{"formula": "monoclinic chromium titanium telluride CrTi2Te6", "sg": "C2/m, monoclinic", "xc": "r²SCAN+rVV10", "exfoliation energy per unit area [meV/Å^2]": 21.4, "layer exfoliation energy (ΔE_exf) [meV atom⁻¹]": 88, "Fermi-level DOS of the isolated layer [per eV per atom]": 0.18, "work function W of the 2D sheet [eV]": 5.17, "net magnetisation M of the isolated layer [μB per formula unit]": 2.7}